We ran HSE06 on monoclinic SnAlInF₆ in No. 8 and found that its computed bandgap energy is 4.41 eV.

When Ba2InGa3Ge4 in P-4m2 is calculated with HSE06, the computed bandgap energy is 0.00 eV.

When InAl4AsSb4 in R3m is calculated with HSE06, the computed bandgap energy is 0.55 eV.

We ran HSE06 on a random alloy of Y3In3WO12 in R-3 and found that its computed bandgap energy is 4.17 eV.

We ran r2SCAN on tetragonal ZnIr₂Mg₂ in No. 127 and found that its computed bandgap energy is 0.00 eV.

When tetragonal Al₂CO in No. 122 is calculated with HSE06, the computed bandgap energy is 2.85 eV.

When monoclinic OsHgCl₆ in No. 15 is calculated with HSE06, the computed bandgap energy is 1.86 eV.

When Ba4Hf3O10 in I4/mmm (-3% uniaxial strain along [001]) is calculated with vdW-DF3-opt1, the computed bandgap energy is 3.54 eV.

When Ge3SSeTe4 in P3m1 (on the lattice of Hf3SSeTe4) is calculated with LDA (VWN), the computed bandgap energy is 0.00 eV.

When AuSbAs in P213 (at 2 GPa) is calculated with r2SCAN, the computed bandgap energy is 0.00 eV.

When cubic Pd₆AgYO₈ in No. 200 is calculated with HSE06, the computed bandgap energy is 0.51 eV.

We ran r2SCAN on monoclinic Ga₂Ni₄Y₂Ca in No. 12 and found that its computed bandgap energy is 0.00 eV.

When monoclinic FeYSiO₅ in No. 15 is calculated with HSE06, the computed bandgap energy is 3.41 eV.

When ZrHfO₄ in No. 65 is calculated with HSEsol, the computed bandgap energy is 5.35 eV.

When monoclinic K₂SiO₃ in No. 14 is calculated with PBE0 (remark: it relaxed far from the starting structure), the computed bandgap energy is 6.17 eV.

When orthorhombic IrB₂ in No. 59 is calculated with HSE06, the computed bandgap energy is 0.00 eV.

When LiLuNiSn in F-43m is calculated with HSE06, the computed bandgap energy is 0.55 eV.

We ran r2SCAN+D3(BJ) on monoclinic Hf₂S₃Te in No. 12 (uniaxially strained by -1% along [010]) (remark: doubtful: the gap is so narrow that the bands may be crossed or inverted) and found that its computed bandgap energy is 0.04 eV.

When tetragonal Ga₂LiSbTe₂ in No. 119 is calculated with G0W0 with spin-orbit coupling, the computed bandgap energy is 1.16 eV.

We ran HSE06 on LaZn2HgSi in I4mm and found that its computed bandgap energy is 0.00 eV.

When orthorhombic La₂SrSe₂S₂ in No. 24 is calculated with HSE06, the computed bandgap energy is 2.64 eV.

We ran HSE06 on trigonal Ta₂N in No. 162 and found that its computed bandgap energy is 0.00 eV. Experiment gives Ta2N (phase not stated) a band gap of 0 eV (metallic, no gap).

When RbKNaSb in P63mc is calculated with HSE06, the computed bandgap energy is 0.86 eV.

When a thin (001)-oriented layer of CsBH₄ (≈14-Å-thick layer with the outermost H substituted by Cl, indices in the ordered crystal's lattice basis) is calculated with GW (G0W0 from PBEsol), the computed bandgap energy is 4.00 eV.